Computed values

crystal & symmetry & theory & result \\
\hline
PuPdHg$_{2}$O$_{6}$ & No. 12 & r²SCAN & volume of the unit cell 276.8 Å³; number of atoms in the cell 20 \\
wurtz-stannite HgCu$_{2}$SiS$_{4}$ & - & r²SCAN & volume of the unit cell 307.5 Å³; number of formula units Z 2 \\
YLuO$_{3}$ & No. 185 & r²SCAN & volume of the unit cell 432.6 Å³; number of atoms in the cell 30 \\
Au & - & GGA-PBEsol & volume of the unit cell (4 atoms) 67.93 Å³; volume per atom 16.98 Å³ \\